## Ca2O8P2Pd [#12]
r²SCAN results
remark: elastically unstable
elastic stiffness constant C11: 159 GPa
elastic stiffness constant C12: 59.5 GPa
elastic stiffness constant C13: 50.1 GPa
elastic stiffness constant C22: 183 GPa
elastic stiffness constant C23: 36.4 GPa
elastic stiffness constant C33: 111 GPa

## AgAlMo2O8 [#15]
r²SCAN results
elastic stiffness constant C44: 27.1 GPa
elastic stiffness constant C55: 19.2 GPa
elastic stiffness constant C66: 36.0 GPa
elastic stiffness constant C15: 3.2 GPa
elastic stiffness constant C25: 7.6 GPa
elastic stiffness constant C35: 15.0 GPa